Calculated properties

- YSc3O (space group P21/c): r2SCAN energy above the hull (EAH) 79 meV atom⁻¹, cohesion energy 5.02 eV per atom, density of states at the Fermi energy 0.64 per eV per atom, unenhanced Sommerfeld coefficient γ 7.55 mJ/(mol K²), theoretical density 3.85 g cm⁻³